DFT results

ZnLaNi2As2 (P-3m1) was studied in HISS, where its unit cell volume equals 99.36 Å³ and its number of atoms in the cell equals 6.
Zn3Hg2S2Te3 (R3m) was studied in r2SCAN, where its unit cell volume (hexagonal axes) equals 825.2 Å³, its number of atoms in the cell equals 30 and its volume per atom equals 27.51 Å³.
AuCu3Y4O12 (Pm) was studied in r2SCAN, where its unit cell volume (Z = 1) equals 247.8 Å³.
Within HISS, CdMgSeS (P1) is found to have a unit cell volume of 198.1 Å³, a number of formula units Z of 2 and a volume per atom of 24.77 Å³.
Zn2GeSiP4 (I-4) was studied in PET-OMAD-S+D3(BJ) (machine-learned potential), where its unit cell volume equals 298.7 Å³ and its number of formula units Z equals 2.
AuNi3 (I4/mmm) was studied in MACE-MPA-0 (machine-learned potential), where its unit cell volume (Z = 4) equals 202.5 Å³.
Within SCAN, Pb4BiSbBr2 (P2/m) is found to have a unit cell volume of 268.8 Å³, a number of atoms in the cell of 8 and a volume per atom of 33.60 Å³.
Within MACE-MPA-0 (machine-learned potential), Ga3InAl2N3Sb3 (P31m) is found to have a unit cell volume (12 atoms) of 241.8 Å³ and a volume per atom of 20.15 Å³.
Within r2SCAN, Be7Ni12 (R-3) is found to have a unit cell volume (hexagonal axes, 57 atoms) of 538.1 Å³.
MoCa2O5 (C2) was studied in r2SCAN, where its unit cell volume equals 240.5 Å³ and its number of atoms in the cell equals 16.
Ni2AuSn (F-43m) was studied in MACE-MPA-0 (machine-learned potential), where its unit cell volume (16 atoms) equals 244.1 Å³.
ZnBaLi7 (Pmm2) was studied in r2SCAN, where its unit cell volume (Z = 1) equals 222.5 Å³ and its volume per atom equals 24.72 Å³.
AgLaCs2I6 (P-3m1) was studied in r2SCAN+D4, where its unit cell volume equals 449.3 Å³ and its number of atoms in the cell equals 10.
Mg2SnK2Te4 (C2/m) was studied in PBEsol, where its unit cell volume equals 606.0 Å³ and its number of formula units Z equals 2.
Co2Nb (Immm) was studied in AM05, where its unit cell volume equals 74.54 Å³ and its number of formula units Z equals 2.
PtIrLi2 (P-6m2) was studied in r2SCAN, where its unit cell volume (Z = 1) equals 53.56 Å³ and its volume per atom equals 13.39 Å³.
Ni4IrCu2 (C2/m) was studied in PET-OMat-S (machine-learned potential), where its unit cell volume equals 163.4 Å³ and its number of atoms in the cell equals 14.
Within r2SCANh, PrNdW2N6 (Pc) is found to have a unit cell volume (Z = 2) of 253.4 Å³ and a volume per atom of 12.67 Å³.
Within LDA, AlZnAu2Mg (P3m1) is found to have a unit cell volume (5 atoms) of 86.93 Å³ and a volume per atom of 17.39 Å³.
Within r2SCAN, Ir6Ba7O19 (C2/m) is found to have a unit cell volume (Z = 2) of 928.6 Å³ and a volume per atom of 14.51 Å³.
Within PET-OMat-S (machine-learned potential), KICl2 (R-3m) is found to have a unit cell volume (hexagonal axes) of 419.5 Å³, a number of formula units Z of 3 and a volume per atom of 34.96 Å³.
skippenite (Bi2TeSe2) (R-3m) was studied in rev-vdW-DF2, where its unit cell volume (hexagonal axes) equals 463.6 Å³ and its number of atoms in the cell equals 15.
CoRh4Mo3 (Cmm2) was studied in PET-OMat-S (machine-learned potential), where its unit cell volume (Z = 2) equals 228.4 Å³ and its volume per atom equals 14.28 Å³.
C16H11ClO (P1) was studied in r2SCAN+D3(BJ)-ATM, where its unit cell volume equals 291.3 Å³ and its number of formula units Z equals 1.